According to r2SCAN + SOC, ordered Mg0.5Hg0.5Se (No. 8) (remark: The undoped crystal's own electrons and holes change the coefficient by 10 μV/K or more up to 10¹⁸ per cm³ at 900 K, and the second set's often at heavier doping and lower temperature too. Those values hang on the gap, and on giving electrons and holes the same relaxation time. r2SCAN usually makes a gap too narrow. HSE06 gives these bands a gap of 1.43 eV) has an intrinsic thermopower along the most conductive direction at 600 K of -485 uV/K, an intrinsic thermopower along the most conductive direction at 900 K of -340 uV/K, an intrinsic S at T = 600 K along the principal axis with the second-largest σ of -718 uV/K, an intrinsic S at T = 900 K along the principal axis with the second-largest σ of -497 uV/K, a Seebeck coefficient S of the undoped material at 600 K along the principal axis of lowest conductivity of -742 uV/K and a Seebeck coefficient S of the undoped material at 900 K along the principal axis of lowest conductivity of -484 uV/K. According to DFT-LDA, a two-dimensional (2D) nanosheet of ordered Ga2S1.5Te1.5 (No. 8) (2L) has a calculated bandgap energy of 0.00 eV. At the r2SCAN meta-GGA level, barium iodate (No. 147) shows a mass density of 4.75 g cm⁻³, an E_compound − E_competing phases of 41 meV atom⁻¹ and a cohesive energy (E_coh) of 3.50 eV/atom. When Ba(IO3)2 (C2/c) is measured, the density is 5.23 g/cm³ (293 K). According to HSE06 hybrid DFT, silver indium diphosphate (No. 14) has a calculated minimum direct band gap of 4.49 eV and a calculated band-gap energy (incl. SOC) of 4.43 eV. At the r2SCAN+U level, Fe1 Mg2 Na3 O6 (No. 12) shows an energy above hull (E_hull) of 0.0 meV atom⁻¹ and a mass density of 3.63 g cm⁻³. At the r2SCAN+rVV10 level, the Mo2N (001)/hexagonal BN (0001) interface (remark: this method failed a lab check: work of separation) shows a work of separation of 0.709 J m-2. According to r2SCAN meta-GGA, Ba2Pt4GaSb3 (P-4m2) has a density of states at the Fermi energy of 0.55 per eV per atom. At the HSE12 level, C1 Ge1 Si3 Sn5 (No. 8) (biaxially strained by -4.5% in the (001) plane, cell otherwise fixed) shows a DOS within ~0.2 eV of E_F of 0.022 states/eV per atom, an energy difference ΔE with respect to the unstrained lattice of 59.04 meV atom⁻¹ and a mean in-plane stress σ_∥ (positive = tensile) of -9.394 GPa. At the r2SCAN+U level, Cu3 O12 V4 (No. 204) shows a mean atoms-in-molecules (AIM) charge on Cu of 1.19 e, a mean atoms-in-molecules (AIM) charge on V of 2.33 e and a mean atoms-in-molecules (AIM) charge on O of -1.08 e. At the r2SCAN+U level, Ni1 O12 P3 Ti1 Zn1 (No. 161) shows a mass density of 3.55 g cm⁻³. According to r2SCAN meta-GGA, Co1 Ni1 Pt1 Rh1 (No. 119) has a n(Pt 5d) per atom summed over filled states of 9.0 and a barycentre of the filled part of the Pt 5d band referenced to the Fermi energy of -3.87 eV. At the r2SCAN meta-GGA level, SrNi2In (R-3m) shows a real part of the relative permittivity at 633 nm of -1.7 and an imaginary part of the relative permittivity at 633 nm of 12.